DFT results

Holes in Ca4P6N12S (I-43m) was studied in HSE06 + spin-orbit coupling, where its Seebeck coefficient at 300 K (doping 1e+18 per cm³) equals 712 μV/K, its Seebeck coefficient at 300 K (doping 1e+19 per cm³) equals 514 μV/K, its Seebeck coefficient at 300 K (doping 1e+20 per cm³) equals 319 μV/K and its Seebeck coefficient at 300 K (doping 1e+21 per cm³) equals 145 μV/K.
Electron carriers in GeSe2Zn (P3m1) was studied in r2SCAN + spin-orbit coupling, where its Seebeck coefficient at 300 K (doping 1e+18 per cm³) equals -418 μV/K, its Seebeck coefficient at 300 K (doping 1e+19 per cm³) equals -228 μV/K, its Seebeck coefficient at 300 K (doping 1e+20 per cm³) equals -106 μV/K and its Seebeck coefficient at 300 K (doping 1e+21 per cm³) equals -50 μV/K.
Holes in Ba2MgBi2 (Cmc21) was studied in HSE06 + spin-orbit coupling, where its Seebeck coefficient at 300 K (doping 1e+18 per cm³) equals 375 μV/K, its Seebeck coefficient at 300 K (doping 1e+19 per cm³) equals 205 μV/K, its Seebeck coefficient at 300 K (doping 1e+20 per cm³) equals 92 μV/K and its Seebeck coefficient at 300 K (doping 1e+21 per cm³) equals 15 μV/K.
Within r2SCAN + spin-orbit coupling, holes in CaBi4S7 (Cm) (remark: The undoped crystal's own electrons and holes change the coefficient by 10 μV/K or more up to 10¹⁹ per cm³ at 900 K, and the second set's often at heavier doping and lower temperature too. Those values, of which some even have their sign reversed, hang on the gap, and on giving electrons and holes the same relaxation time. r2SCAN usually makes a gap too narrow. HSE06 gives these bands a gap of 1.00 eV) is found to have a Seebeck coefficient at 300 K (doping 1e+18 per cm³) of 416 μV/K, a Seebeck coefficient at 300 K (doping 1e+19 per cm³) of 233 μV/K, a Seebeck coefficient at 300 K (doping 1e+20 per cm³) of 132 μV/K and a Seebeck coefficient at 300 K (doping 1e+21 per cm³) of 70 μV/K.
Within r2SCAN + spin-orbit coupling, electron carriers in B2MgO6Sr2 (R-3m) is found to have a Seebeck coefficient at 300 K (doping 1e+18 per cm³) of -415 μV/K, a Seebeck coefficient at 300 K (doping 1e+19 per cm³) of -224 μV/K and a Seebeck coefficient at 300 K (doping 1e+20 per cm³) of -75 μV/K.
Valence-band holes in Cd5HgO6 (C2/m) was studied in r2SCAN + spin-orbit coupling (remark: The undoped crystal's own electrons and holes change the coefficient by 10 μV/K or more up to 10²¹ per cm³ at 300 K, up to 10²¹ at 600 K and up to 10²¹ at 900 K, and the second set's often at heavier doping and lower temperature too. Those values hang on the overlap, and on giving electrons and holes the same relaxation time. r2SCAN can close a real gap), where its Seebeck coefficient at 300 K (doping 1e+18 per cm³) equals 3 μV/K, its Seebeck coefficient at 300 K (doping 1e+19 per cm³) equals 6 μV/K, its Seebeck coefficient at 300 K (doping 1e+20 per cm³) equals 28 μV/K and its Seebeck coefficient at 300 K (doping 1e+21 per cm³) equals 98 μV/K.
Within r2SCAN + spin-orbit coupling, valence-band holes in AlSeSi (R-3m) is found to have a Seebeck coefficient at 300 K (doping 1e+18 per cm³) of 477 μV/K, a Seebeck coefficient at 300 K (doping 1e+19 per cm³) of 282 μV/K, a Seebeck coefficient at 300 K (doping 1e+20 per cm³) of 108 μV/K and a Seebeck coefficient at 300 K (doping 1e+21 per cm³) of 38 μV/K.
Within HSE06 + spin-orbit coupling, electron carriers in PtSSi (Pca21) is found to have a Seebeck coefficient at 300 K (doping 1e+18 per cm³) of -413 μV/K, a Seebeck coefficient at 300 K (doping 1e+19 per cm³) of -229 μV/K, a Seebeck coefficient at 300 K (doping 1e+20 per cm³) of -96 μV/K and a Seebeck coefficient at 300 K (doping 1e+21 per cm³) of -33 μV/K.
Within HSE06 + spin-orbit coupling, valence-band holes in B1 yttrium monoarsenide is found to have a Seebeck coefficient at 300 K (doping 1e+18 per cm³) of -12 μV/K, a Seebeck coefficient at 300 K (doping 1e+19 per cm³) of -12 μV/K, a Seebeck coefficient at 300 K (doping 1e+20 per cm³) of -9 μV/K and a Seebeck coefficient at 300 K (doping 1e+21 per cm³) of 17 μV/K.
Valence-band holes in Al2N2O3SiSr (P212121) was studied in HSE06 + spin-orbit coupling (remark: The holes are so heavy that they may hop rather than move in bands, which the calculation assumes), where its Seebeck coefficient at 300 K (doping 1e+18 per cm³) equals 708 μV/K, its Seebeck coefficient at 300 K (doping 1e+19 per cm³) equals 510 μV/K, its Seebeck coefficient at 300 K (doping 1e+20 per cm³) equals 312 μV/K and its Seebeck coefficient at 300 K (doping 1e+21 per cm³) equals 121 μV/K.